DFT results

crystal, space group, system, theory, remark, result
ScPTe, No. 25, -, r2SCAN+rVV10, -, "mean ε2 over 800–2500 nm (interband only, no Drude term) 8.7"
Sr2RhZn5, I4mm, -, DFT-r2SCAN, -, "Drude plasma energy ħΩ_p 3.43 eV; square root of the mean-square Fermi velocity 4.38 ×10⁵ m/s; figure of merit ρ0λ 19.3 ×10⁻¹⁶ Ω m²; ħω_p,min 2.30 eV; ωp,max 3.88 eV; ρλ product along the best axis 15.2 ×10⁻¹⁶ Ω m²"
Mn4AuZnN2, No. 38, -, DFT-r2SCAN, -, bulk modulus B0 115 GPa
La2Mg4CuAu, Amm2, -, DFT-r2SCAN, -, "hyperbolic bandwidth 0.00 eV; mean ε2 over 800–2500 nm (interband only, no Drude term) 38"
KGdTe4, No. 125, at 600 K, r2SCAN+rVV10, -, lattice thermal conductivity κL 0.78 W/mK; isotopically pure lattice thermal conductivity 0.78 W/mK; lattice thermal conductivity at a grain size of 100 nm 0.66 W/mK; thermal diffusivity α (lattice only) 0.64 mm²/s; volumetric heat capacity at constant volume 1.22 MJ/(m³ K); anharmonic phonon linewidth as a percentage of phonon frequency (weighted by heat capacity) 5.3
NdIr4B4, P42/n, -, DFT-r2SCAN, -, product of resistivity and electron mean free path along the least favourable axis 52.1 ×10⁻¹⁶ Ω m²
Ba3Ge4Si2, No. 12, -, DFT-r2SCAN, -, Ba 5p orbital occupancy per atom 6.0; band center ε_5p − EF of occupied Ba states -13.88 eV; Ge 4s orbital occupancy per atom 1.5; band center ε_4s − EF of occupied Ge states -8.48 eV; Ge 4p orbital occupancy per atom 3.3; band center ε_4p − EF of occupied Ge states -2.75 eV
C49 HfSi2, No. 63, at 600 K, DFT-r2SCAN, "metallic, and in good metals electrons carry most of the heat; by r2SCAN, their part is 44 W/(m K) at 300 K; the lattice part leaves out scattering by electrons, so may be too high", lattice thermal conductivity κL 9.8 W/mK; isotopically pure lattice thermal conductivity 9.9 W/mK; lattice thermal conductivity at a grain size of 100 nm 6.6 W/mK; thermal diffusivity α (lattice only) 3.9 mm²/s; volumetric heat capacity at constant volume 2.47 MJ/(m³ K); anharmonic phonon linewidth as a percentage of phonon frequency (weighted by heat capacity) 2.1
La5Ga2Sn2, No. 64, -, DFT-r2SCAN, -, electronic density of states at the Fermi level N(EF) 0.64 per eV per atom
Sr3PN, No. 221, n-type conduction, r2SCAN with spin–orbit coupling, "The undoped crystal's own electrons and holes change the coefficient by 10 μV/K or more up to 10¹⁸ per cm³ at 900 K, and the second set's often at heavier doping and lower temperature too. Those values hang on the gap, and on giving electrons and holes the same relaxation time. r2SCAN usually makes a gap too narrow. HSE06 gives these bands a gap of 1.29 eV", "S (600 K, doping 1e+18 cm⁻³) -523 uV/K; S (600 K, doping 1e+19 cm⁻³) -327 uV/K; S (600 K, doping 1e+20 cm⁻³) -149 uV/K; S (600 K, doping 1e+21 cm⁻³) -47 uV/K"
Co2PdPt6, C2/m, -, DFT-r2SCAN, -, Co 3d orbital occupancy per atom 7.6; band center ε_3d − EF of occupied Co states -2.69 eV; Pd 4d orbital occupancy per atom 9.3; band center ε_4d − EF of occupied Pd states -3.10 eV; Pt 5d orbital occupancy per atom 9.0; band center ε_5d − EF of occupied Pt states -3.49 eV
AlP0.891Sb0.109, No. 216, random substitutional alloy, r2SCAN+rVV10, -, ⟨dNN(Al–Sb)⟩ 2.59 angstrom; ⟨dNN(Al–P)⟩ 2.38 angstrom